Simulation summary

At the r2SCAN+rVV10 level, CeEuCuTeSe2 in Cmcm shows an absolute value of the nuclear quadrupole coupling constant of copper of 6.50 MHz, a max. NQR freq. (Cu) of 3.68 MHz, a Vzz(Te) of -13.2 ×10²¹ V/m², a Te quadrupolar asymmetry parameter ηQ of 0.36, a Vzz(Se) of 10.8 ×10²¹ V/m² and a Se quadrupolar asymmetry parameter ηQ of 0.08.

At the r2SCAN+U level, Mg2MnTaO6 in P1 shows a n(Mn 3d) per atom summed over filled states of 4.9, a centroid of the occupied Mn 3d PDOS (E_VBM = 0) of -3.75 eV, a n(Ta 5d) per atom summed over filled states of 2.4, a centroid of the occupied Ta 5d PDOS (E_VBM = 0) of -4.82 eV, a n(O 2p) per atom summed over filled states of 5.2 and a centroid of the occupied O 2p PDOS (E_VBM = 0) of -3.34 eV.

At the r2SCAN+rVV10 level, IrBrF2 in C2/m shows a calculated direct gap Eg,dir with spin-orbit coupling included of 1.48 eV.

At the r²SCAN level, Zr3Ni2AuAl3 in P-62m shows a reflectance dip wavelength of 620 nm and a reflectance at the dip of 54 %.

According to r²SCAN, ZrPtCuIn in F-43m has a n(Zr 4d) per atom summed over filled states of 3.1, a band center ε_4d − EF of occupied Zr states of -2.63 eV, a n(Pt 5d) per atom summed over filled states of 8.9, a band center ε_5d − EF of occupied Pt states of -3.75 eV, a n(Cu 3d) per atom summed over filled states of 9.7 and a band center ε_3d − EF of occupied Cu states of -3.07 eV.

At the r²SCAN level, Mo3Cr3C in Fd-3m shows a bulk modulus B0 of 217 GPa.

According to r²SCAN, Co7Ni2 in P-31m has an ε2^inter(0.5 eV) of 78, an ε2^inter(0.75 eV) of 50, an ε2^inter(1 eV) of 36, an ε2^inter(1.25 eV) of 26, an ε2^inter(1.5 eV) of 23 and an ε2^inter(2 eV) of 18.

At the PBEsol on HSE06 bands level, n-type conduction in GaN (gallium nitride) shows a 300 K effective mass for conductivity in the a direction of 0.22 m0 and a m*_cond (∥ c, 300 K) of 0.20 m0.

At the r²SCAN level, CuPdS2 in Pmna shows an absolute value of the nuclear quadrupole coupling constant of sulfur of 7.95 MHz and a max. NQR freq. (S) of 4.02 MHz.

According to r2SCAN+rVV10, Sr6In2NF in Fm-3m has a N(EF) of 0.34 per eV per atom.

At the r2SCAN+rVV10 level, KMgAsO4·6H2O in Pmn21 shows an electron effective mass along [100] of 0.51 m0, an electron effective mass along the c axis of 0.52 m0 and an electron effective mass along b of 0.54 m0.

At the r²SCAN level, MnIr4Al3 in I4/mmm shows a C11 of 428 GPa, a C12 of 134 GPa, a C13 of 170 GPa, a C33 of 386 GPa, a C44 of 149 GPa and a C66 of 114 GPa.

At the r2SCAN with HSE06 band edges level, a N_O center in AgBiCr2O8 in I-4 (site 8g at 0.13 0.74 0.83) (remark: By its imaginary polar vibration the perfect crystal would distort at 0 K, and these numbers are for the undistorted form) shows an emission FWHM at 300 K for electron capture in charge state 0 of 0.47 eV.

According to r2SCAN+rVV10 with HSE06 band edges, Pnma TiSi(110) on P63/mmc K3Sb(10-11) (remark: this method failed a lab check: a barrier's change between two metals on one substrate) has a Schottky barrier height for electrons of -0.15 eV and a Schottky barrier height for holes of 1.02 eV.

According to r2SCAN+U, CoGaAlO4 in P4122 (at 600 K) has a Λ_median of heat-carrying phonons of 68 nm, a v_median of heat-carrying phonons of 4.4 km/s and a median τph (heat carriers) of 11 ps.

At the r²SCAN level, Y4Co3C5 in C2/m shows a θCW of 51 K.